Within r2SCAN+rVV10, CsTbS2 (R-3m) (at 600 K) is found to have a frequency below which heat is carried (50%) of 48 cm-1 and a frequency below which heat is carried (90%) of 109 cm-1.

In the lab, the interface of CdSe with ZnTe (zincblende) shows a valence band offset of 0.64 eV (ZnTe's edge is the higher). the cubic CdSe (100)/ZnTe (100) interface, lattice match 2 was studied in r2SCAN+rVV10 with dielectric-dependent hybrid r2SCAN band edges, where its valence offset (film less substrate) equals -0.93 eV.

Within r2SCAN shifted to the HSE06 gap, hexagonal CrBeY3S7 (P63, No. 173) is found to have a refractive index at long wavelengths of 2.61, an electronic permittivity of 6.81, a refractive index at 589 nm of 2.89, a birefringence at long wavelengths of 0.062, a birefringence at 589 nm of 0.153 and an onset of direct absorption at 1 per μm of 2.17 eV.

orthorhombic Ir5CrMo2 (Amm2, No. 38) was studied in r²SCAN, where its bulk modulus equals 317 GPa.

The neutral Te vacancy (site 1 of 2) in monoclinic Cd3Mg3S4Te2 (Pm, No. 6) (48 atoms per supercell) was studied in HSE, where its calculated widest gap near the Fermi level equals 2.006 eV and its calculated gap between filled and empty levels equals 2.006 eV.

Ni on Ta's site in Na2Ta4O11 (R-3c) (site 18e at 0.36 0 0.25, in the growth that favours it most) was studied in r2SCAN with HSE06 band edges (remark: further charges may be stable), where its formation energy with Fermi level at valence band top (charge +1) equals 2.13 eV, its formation energy with Fermi level at valence band top (charge -1) equals 4.63 eV, its formation energy with Fermi level at valence band top (charge -2) equals 6.76 eV and its formation energy with Fermi level at valence band top (charge -3) equals 9.24 eV.

Within r²SCAN, cubic Rh3LuC (Pm-3m, No. 221) is found to have a shear modulus of 90 GPa and a Young's modulus of 239 GPa.

Within r2SCAN + spin-orbit coupling, tetragonal PbTl2I2Cl2 (I4/mmm, No. 139) is found to have a r2SCAN gap with the coupling of 1.73 eV.

La2MgAg4Sn3 (P-4m2) was studied in r²SCAN, where its mean Bader charge (La) equals 1.54 e, its mean Bader charge (Mg) equals 1.46 e, its mean Bader charge (Ag) equals -0.81 e and its mean Bader charge (Sn) equals -0.43 e.

Tl2PoTe3 (R-3m) was studied in HSE06 with spin-orbit coupling, where its band gap by HSE06 with spin-orbit coupling equals 0.07 eV and its inversion energy by HSE06 (negative if inverted) equals -0.35 eV.

Within r²SCAN, rhombohedral Ga5Co10FeMn4 (R-3m, No. 166) is found to have a net moment of 0.00 μB per atom.

triclinic C10H12F6NO2P (P-1, No. 2) was studied in r2SCAN + spin-orbit coupling, where its r2SCAN gap with the coupling equals 2.27 eV.

Ba2CuScO4 (P4/mmm) (at 300 K) was studied in r²SCAN, where its median free path (heat carriers) equals 12 nm, its median speed (heat carriers) equals 2.9 km/s and its median lifetime (heat carriers) equals 5.2 ps.

Within r²SCAN, orthorhombic ZnNi5Sc6 (Cmmm, No. 65) is found to have an absorption of a small sphere in water (400 to 700 nm) of 20 μm²/μm³ and an absorption of a small sphere in water (700 to 1350 nm) of 10 μm²/μm³.

a rhombohedral Zr5BN4(10-110) slab (R-3m, No. 166) (slab: large) was studied in r²SCAN, where its adsorption energy of F by r2SCAN equals -2.439 eV.

Within r2SCAN+rVV10, a-GeSbS (atomic ratio Ge:Sb:S = 8:56:36) (remark: a learned potential made the glass; this method failed its lab check; its conductivities tend to be low) is found to have a Allen-Feldman thermal conductivity at 300 K of 0.164 W/(m K) and a thermal diffusivity at 300 K of 0.121 mm²/s.